Calculations on vanadyl hydroxide [Amm2] with r2SCAN+D4 yield a unit cell volume (Z = 4) of 199.7 Å³. Calculations on scandium indium aluminum nitride (Sc<sub>2</sub>InAl<sub>3</sub>N<sub>6</sub>) [P31m] with DFT (PBEsol) yield a cell volume of 149.9 Å³ and a number of atoms in the cell of 12.